First-principles data

Q: What does r²SCAN+rVV10 give for C7H9FO3 (P212121, No. 19)?
A: The DOS effective mass m_d* of the conduction band is 10 m0, the CB effective density of states at 300 K is 7.9e+20 cm^-3, the energy difference between the first and second conduction bands is 0.00 eV, the hole mass is 28 m0, the density of states effective mass of holes is 20 m0 and the N_V (300 K) is 2.2e+21 cm^-3.

Q: What does r2SCAN give for MnBaS3 (Pnma, No. 62)?
A: The Mn NQCC (absolute value) is 8.37 MHz and the maximum manganese nuclear quadrupole resonance (NQR) frequency is 2.50 MHz.

Task: estimate the r²SCAN+rVV10 result for CaSr2Se3 (P-3m1, No. 164).
Answer: dE_g/dP -45.2 meV/GPa, calculated volume deformation potential of the band gap a_V 2.21 eV, calculated hydrostatic deformation potential of the lowest direct gap (dE/d ln V) 1.70 eV and bulk modulus 48.9 GPa

Task: estimate the r2SCAN result for iridium-193 Mössbauer spectra of Ir2RhCo (I4/mmm, No. 139).
Answer: Ir isomer shift relative to Ir metal 0.53 mm/s

Q: What does PBE0 give for a pair made of a fluorine-on-oxygen substitution and an yttrium-on-zirconium substitution in zircon (ZrSiO4)?
A: The (+1/0) donor level above the valence band is 0.40 eV.

Task: estimate the HSE06 result for a fluorine-on-tellurium substitution in ScSb3Te6 (R-3m, No. 166) (9e (0.5, 0, 0)).
Answer: (+1/-1) transition level above the valence band 0.70 eV and (+1/-1) transition level below the conduction band 0.32 eV

Q: What does r2SCAN give for Mo4GaSe8 (R3m, No. 160)?
A: The electron mass m* in the basal (ab) plane is 10 m0 and the m_e*[001] is 13 m0.

Q: What does r2SCAN give for YSc2N (P63/mmc)?
A: The maximum local magnetic moment is 0.31 μ_B, the saturation magnetisation μ_0M_s is 0.00 T, the absolute spin polarisation at the Fermi level is 0.00 % and the energy by which FM order is favored over the best competing order is -16 meV per magnetic atom.